Crystal & Theory & Remark & Result \\
\hline
Fd-3m Ge(100) on P-42m AgIn5Se8(001) & r2SCAN+rVV10 & - & separation work 0.66 J/m^2; shortest nearest-neighbour distance across the interface 2.36 Å; interface dipole Δ -0.81 eV \\
Fm-3m Ca(110) on Im-3m Mo(110), fit 2 & r2SCAN+rVV10 & - & separation work 1.93 J/m^2; shortest nearest-neighbour distance across the interface 2.69 Å; contact potential difference Φ(Ca) − Φ(Mo) -1.73 eV \\
rock-salt LiF(100)/trigonal MgBe$_{2}$N$_{2}$(10-11) & r2SCAN+rVV10 & - & separation work 0.995 J/m^2; shortest nearest-neighbour distance across the interface 1.76 Å; interface dipole Δ -1.22 eV \\
Rh(001) on ZnGa$_{2}$O$_{4}$(001) (spinel structure) & r2SCAN+rVV10 & this method failed a lab check: a work of adhesion's change between two substrates & ideal work of separation (W$_{sep}$) 1.56 J/m^2; work of adhesion (capped at twice the metal surface energy) 1.56 J/m^2; contact angle 120 deg \\
fcc Pd(100)/rock-salt MgO(100) & r2SCAN+rVV10 & this method failed a lab check: work of separation & separation work 1.09 J/m^2 \\
tetragonal CdZnTe$_{2}$(100) [zincblende (110)]/rhombohedral LaAlO$_{3}$(10-14) & r2SCAN+rVV10 & - & separation work 0.65 J/m^2; shortest nearest-neighbour distance across the interface 1.97 Å; interface dipole Δ 0.69 eV \\
Pm-3m SrHg(100) on P21/c HfO2(111) & r2SCAN+rVV10 & this method failed a lab check: work of separation & separation work 0.90 J/m^2 \\
cubic AgBr(100)/TiO$_{2}$(100) [P4$_{2}$/mnm] & r2SCAN+rVV10 & - & separation work 0.328 J/m^2; shortest nearest-neighbour distance across the interface 2.62 Å; interface dipole Δ 0.000574 eV \\
orthorhombic Bi$_{2}$GeO$_{5}$(100)/tetragonal BaSrTi$_{2}$O$_{6}$(110) [perovskite (100)] & r2SCAN+rVV10 & - & separation work 1.71 J/m^2; shortest nearest-neighbour distance across the interface 1.94 Å; interface dipole Δ 0.51 eV \\
hexagonal NbN(10-11)/tetragonal SnO(001) & r2SCAN+rVV10 & this method failed a lab check: work of separation & separation work 1.56 J/m^2 \\
cubic Ir$_{3}$Ge$_{7}$(110)/cubic BeSe(110) & r2SCAN+rVV10 & this method failed a lab check: work of separation & separation work 0.703 J/m^2 \\
fluorite-type NiSi$_{2}$(111)/hexagonal Hf(0001), fit 2 & r2SCAN+rVV10 & - & separation work 3.58 J/m^2; shortest nearest-neighbour distance across the interface 2.53 Å; contact potential difference Φ(NiSi$_{2}$) − Φ(Hf) 0.0626 eV \\
MAX-phase Ti$_{2}$AlN(0001)/monoclinic MgV$_{2}$O$_{6}$(10-1) & r2SCAN+rVV10 & this method failed a lab check: work of separation & separation work 4.29 J/m^2 \\
cubic SnTe(100)/orthorhombic GeS(100) & r2SCAN+rVV10 & - & separation work 0.44 J/m^2; shortest nearest-neighbour distance across the interface 3.40 Å; interface dipole Δ 0.00 eV \\
cubic ZrIr$_{3}$(100)/half-Heusler YNiSb(100) & r2SCAN+rVV10 & this method failed a lab check: work of separation & separation work 3.62 J/m^2 \\
P63/mmc Ta2GaC(0001) on Immm CsS(011) & r2SCAN+rVV10 & this method failed a lab check: work of separation & separation work 1.92 J/m^2 \\
Cu2ZnGeS4 (110) with a Mg2Sn (110) overlayer & r2SCAN+rVV10 & - & separation work 1.18 J/m^2; shortest nearest-neighbour distance across the interface 2.44 Å; interface dipole Δ -1.09 eV \\
Fm-3m PbS(100) on I-42m Cu2CdGeTe4(001) & r2SCAN+rVV10 & - & separation work 0.54 J/m^2; shortest nearest-neighbour distance across the interface 2.27 Å \\
cubic NaCl(100)/monoclinic CaGa$_{4}$O$_{7}$(110) & r2SCAN+rVV10 & - & separation work 0.811 J/m^2; shortest nearest-neighbour distance across the interface 2.20 Å; interface dipole Δ -0.966 eV \\
Zn(0001) on Ti-ended Ti2GaC(0001) (211 MAX structure) & r2SCAN+rVV10 & - & ideal work of separation (W$_{sep}$) 3.61 J/m^2; contact angle 0 deg; interfacial distance 2.25 Å \\
tetragonal ZrSiS(001)/trigonal MgBr$_{2}$(0001) & r2SCAN+rVV10 & this method failed a lab check: work of separation & separation work 0.217 J/m^2 \\
P63mc CdS(11-20) on C2/c ZnSiO3(110) & r2SCAN+rVV10 & - & separation work 0.75 J/m^2; shortest nearest-neighbour distance across the interface 2.18 Å; interface dipole Δ -0.81 eV \\
fcc Pb(111)/hexagonal Mg(0001) & r2SCAN+rVV10 & - & separation work 1.07 J/m^2; shortest nearest-neighbour distance across the interface 3.05 Å; contact potential difference Φ(Pb) − Φ(Mg) -0.199 eV \\
cubic PdCu$_{3}$(100)/hexagonal WC(10-10) & r2SCAN+rVV10 & - & separation work 3.71 J/m^2; shortest nearest-neighbour distance across the interface 1.90 Å; contact potential difference Φ(PdCu$_{3}$) − Φ(WC) -0.827 eV \\
hexagonal V$_{2}$AlC(0001)/tetragonal NbP(101) & r2SCAN+rVV10 & - & separation work 4.42 J/m^2; shortest nearest-neighbour distance across the interface 2.23 Å; contact potential difference Φ(V$_{2}$AlC) − Φ(NbP) 0.364 eV \\
cubic GaP(100)/stannite Ag$_{2}$ZnSnS$_{4}$(001) & r2SCAN+rVV10 & - & separation work 1.39 J/m^2; shortest nearest-neighbour distance across the interface 2.39 Å; interface dipole Δ 0.84 eV \\
hexagonal InN(11-20)/cubic BaSnO$_{3}$(100) & r2SCAN+rVV10 & - & separation work 2.86 J/m^2; shortest nearest-neighbour distance across the interface 2.07 Å; interface dipole Δ 1.08 eV \\
hexagonal Tm(0001)/cubic CaSe(100) & r2SCAN+rVV10 & this method failed a lab check: work of separation & separation work 1.03 J/m^2 \\
monoclinic Nb$_{2}$O$_{5}$(100)/zinc-blende AlSb(110) & r2SCAN+rVV10 & - & separation work 0.87 J/m^2; shortest nearest-neighbour distance across the interface 1.79 Å; interface dipole Δ 0.21 eV \\
Ir(111) on HfO$_{2}$(−111) (baddeleyite structure) & r2SCAN+rVV10 & this method failed a lab check: a work of adhesion's change between two substrates & ideal work of separation (W$_{sep}$) 1.45 J/m^2; work of adhesion (capped at twice the metal surface energy) 1.45 J/m^2; contact angle 120 deg \\
In(101) on Zr-terminated SrZrO$_{3}$(010) (orthorhombic perovskite structure) & r2SCAN+rVV10 & this method failed a lab check: a work of adhesion's change between two substrates & ideal work of separation (W$_{sep}$) 0.720 J/m^2; work of adhesion (capped at twice the metal surface energy) 0.723 J/m^2; contact angle 66.4 deg \\
cubic BaZrO$_{3}$(100)/spinel Co$_{3}$O$_{4}$(100) & r2SCAN+rVV10 & - & separation work 2.26 J/m^2; shortest nearest-neighbour distance across the interface 1.80 Å; interface dipole Δ -0.228 eV \\